formula  symmetry  system  method  result
Ni$_{12}$AlAgCu$_2$  P-1  -  r²SCAN  crystal density 8.989 g cm⁻³; mean distance to the closest neighbouring atom 2.447 angstrom; length of lattice vector a 4.320 angstrom; unit-cell edge length b 6.635 angstrom; unit cell dimension c 6.650 angstrom; average bond length from Ag to its 12 closest atoms 2.559 angstrom
a-(SiO$_2$)$_{0.63}$(La$_2$O$_3$)$_{0.295}$(Al$_2$O$_3$)$_{0.075}$  -  -  a learned potential  density (d) 4.285 g cm⁻³; number density n 68.195 atoms/nm³; mean coordination of the cations 5.400
lanthanum cobalt phosphide oxide  P4/nmm  -  r²SCAN  crystal density 6.22 g cm⁻³; energy relative to competing phases -55 meV/atom; cohesive energy of the solid 5.82 eV atom⁻¹; DOS at the Fermi level 0.22 per eV per atom
LiBaMgGaS$_4$  I-4  -  r²SCAN  crystal density 3.30 g cm⁻³; energy relative to competing phases 30 meV/atom; cohesive energy of the solid 4.09 eV atom⁻¹
Sc46Ta15Ag47  Fm-3m  -  r²SCAN  crystal density 7.71 g cm⁻³; cohesive energy of the solid 4.21 eV atom⁻¹; DOS at the Fermi level 0.782 per eV per atom
CrAlGe  P3$_2$12  -  r²SCAN  crystal density 5.71 g cm⁻³
Zn$_2$HfO$_4$  Pnnm  -  r²SCAN  crystal density 7.43 g cm⁻³; energy relative to competing phases 55 meV/atom; cohesive energy of the solid 5.46 eV atom⁻¹
SrBS$_3$  P-1  without spin polarization  r²SCAN  crystal density 2.57 g cm⁻³; cohesive energy of the solid 4.59 eV atom⁻¹